First-principles data

According to PBEsol, TaRu3Ge2 (P4/mmm) (ε_[001] = +0.8%, uniaxial) (remark: without LO-TO splitting) has a highest zone-center phonon of 255 cm-1. According to HSEsol, ScAgCuSi (F-43m) (remark: without LO-TO splitting) has a highest zone-center phonon of 258 cm-1. At the PBEsol level, KY2NbO6 (C2/m) (remark: without LO-TO splitting) shows a highest zone-center phonon of 789 cm-1. At the rev-vdW-DF2 level, TiAuAl (F-43m) (remark: without LO-TO splitting) shows a highest zone-center phonon of 276 cm-1. According to r2SCAN, Sr3In2SnGe (Imm2) (lattice parameters set to Sr3Al2SnGe values) (remark: without LO-TO splitting) has a highest zone-center phonon of 221 cm-1. According to PBEsol, Pb3ZnSn2S6 (C2/m) (remark: without LO-TO splitting) has a highest zone-center phonon of 333 cm-1. According to PBEsol, HfNb2C2 (R-3m) (remark: without LO-TO splitting) has a highest zone-center phonon of 640 cm-1. At the r2SCAN level, HgScOSe (C2/m) (remark: without LO-TO splitting) shows a highest zone-center phonon of 581 cm-1. According to r²SCAN+rVV10, BaSrTe4 (P4/nbm) (remark: without LO-TO splitting) has a highest zone-center phonon of 182 cm-1. According to PBEsol, Cu2SnS3 (Imm2) (remark: without LO-TO splitting) has a highest zone-center phonon of 341 cm-1. At the MACE-MPA-0+D3(BJ) (machine-learned potential) level, Hg2Cd4S3Se3 (P3m1) (remark: without LO-TO splitting) shows a highest zone-center phonon of 279 cm-1. According to r2SCAN, GaAl2As2Sb (I-4m2) (remark: without LO-TO splitting) has a highest zone-center phonon of 374 cm-1. At the PET-OMat-S (machine-learned potential) level, CdZnPbO4 (Imma) (remark: without LO-TO splitting) shows a highest zone-center phonon of 512 cm-1. According to PET-OMat-S (machine-learned potential), CaAgBi (P4/nmm) (remark: without LO-TO splitting) has a highest zone-center phonon of 152 cm-1. According to PBEsol, Co2LiSn (Fm-3m) (on the lattice of Co2FeSn) (remark: without LO-TO splitting) has a highest zone-center phonon of 423 cm-1. At the rev-vdW-DF2 level, HfPtS2Se2 (Cm) (remark: without LO-TO splitting) shows a highest zone-center phonon of 357 cm-1. According to rVV10, C6H5ClN2 (P-1) (under an applied pressure of 2 GPa) (remark: without LO-TO splitting) has a highest zone-center phonon of 3185 cm-1. At the r²SCANh level, RbHf6(CN2)2F21 (Fmm2) (remark: without LO-TO splitting) shows a highest zone-center phonon of 2314 cm-1. According to MACE-MPA-0 (machine-learned potential), Ag5SbO4Se (P4/nmm) (remark: without LO-TO splitting) has a highest zone-center phonon of 630 cm-1. At the r²SCAN+rVV10 level, SrSn2As2 (R-3m) (remark: without LO-TO splitting) shows a highest zone-center phonon of 195 cm-1. At the r2SCAN level, MgGe4O9 (C2) (remark: without LO-TO splitting) shows a highest zone-center phonon of 913 cm-1. At the r²SCAN+rVV10 level, Ba3Sr3Bi2N2 (P6_3/mmc) (remark: without LO-TO splitting) shows a highest zone-center phonon of 409 cm-1. At the r2SCAN level, RbCs2NbO4 (I-42m) (remark: without LO-TO splitting) shows a highest zone-center phonon of 808 cm-1. At the MACE-MPA-0 (machine-learned potential) level, CsScO2 (P6_3/mmc) (remark: without LO-TO splitting) shows a highest zone-center phonon of 526 cm-1.